First-principles data

We ran r²SCAN+rVV10 on monoclinic Rb3La2YSe6 (C2/m, monoclinic) and found that its calculated energy band gap is 2.48 eV.

We ran HSE06 on CsPO2S (P-1) and found that its calculated energy band gap is 5.56 eV.

When orthorhombic Li2HgSiSe4 (Pmn21, orthorhombic) is calculated with HSE06, the calculated energy band gap is 2.40 eV.

When orthorhombic PbIn2O5 (Cmcm, orthorhombic) is calculated with HSE06, the calculated energy band gap is 1.57 eV.